SevenNet-0 (machine-learned potential) gives Ba2LaRuO6 [R-3] a volume of the unit cell (hexagonal axes) of 484.1 Å³, a number of atoms in the cell of 30 and a volume per atom of 16.14 Å³.
HSE06 gives Nb$_{2}$Os$_{3}$Sn$_{2}$ [R3m] a volume of the unit cell (hexagonal axes) of 369.3 Å³ and a number of formula units Z of 3.
r²SCAN predicts that NiPtS2 [Pmmm] has a unit-cell volume of 68.44 Å³, a number of formula units Z of 1 and a volume per atom of 17.11 Å³.
vdW-DF3-opt1 gives Se$_{4}$Si$_{3}$ [Pbam] (remark: doubtful: it relaxed to a cell whose proportions differ from the given one's by over 8%) a cell volume V (14 atoms) of 294.3 Å³.